First-principles data

ordered Sc0.6Al0.4N in Immm, biaxially strained by +1% in the (001) plane, cell otherwise fixed; DFT (PBEsol); mean electron effective mass: 0.31 m_e
Al2PSb in P3m1, at 1 GPa; r2SCAN+D4; mean electron effective mass: 0.19 m_e
ZnSiN2 in P3m1, at 1.5 GPa; DFT (PBEsol); mean electron effective mass: 0.24 m_e
antifluorite sodium selenide, 3 GPa; DFT (PBEsol); mean electron effective mass: 0.23 m_e